Simulation summary

formula, symmetry, method, average Bader charge of Ce [e], average Bader charge of O [e], average Bader charge of N [e]
Ce3ON2, "Immm, No. 71", r2SCAN, 1.67, -1.43, -1.79